First-principles data

| Compound | Space group | Functional | Cell volume (16 atoms) [Å³] |
|---|---|---|---|
| CuYAs₂ | I4/mmm | SevenNet-l3i5 (machine-learned potential) | 302.9 |